DFT results

PBEsol predicts that Cl12Cs2TaV in P2/m has an energy of mixing from CsVCl6 and CsTaCl6 in the C2/m structure of 1.525 meV/atom.